Formula & Space group & Functional & Result \\
\hline
trigonal SnSe$_{2}$(0001)/hexagonal ZnO(0001)A & - & r²SCAN+rVV10 with HSE06 band edges & valence band lineup (SnSe$_{2}$ measured from ZnO) -0.07 eV; conduction band lineup (SnSe$_{2}$ measured from ZnO) -1.33 eV \\
Ag$_{3}$Au$_{2}$Zn$_{8}$ & R$\bar{3}$m, #166 & DFT (r2SCAN) & cell volume per atom 16.0 Å3/atom \\
C$_{6}$H$_{4}$Br$_{2}$ & P2$_{1}$/c, #14 & r²SCAN+rVV10 & distance to the convex hull 175 meV atom⁻¹; cohesive energy E$_{c}$ 4.85 eV per atom; density ρ 2.47 g/cm³ \\
Ag4SeF3 & I4/mmm & DFT (r2SCAN) & imaginary part of the interband dielectric function at 3 eV 1.9; imaginary part of the interband dielectric function at 5 eV 4.9 \\